crystal  symmetry  functional  modulus of elasticity in shear [GPa]  E [GPa]  Poisson's ratio (μ)  theoretical density [g cm⁻³]  bulk modulus under hydrostatic loading [GPa]  universal anisotropy index A^U
CoIr  No. 12  r²SCAN  132  340  0.29  16.3  264  0.12
Hf2TaCo2  No. 71  r²SCAN  49.4  136  0.37  13.2  175  0.28